Simulation summary

crystal & theory & minimum interfacial distance [Å] & interfacial dipole [eV] \\
\hline
Pm-3m YMg(100) on Fm-3m CaO(100) & r²SCAN+rVV10 & 2.45 & 2.82 \\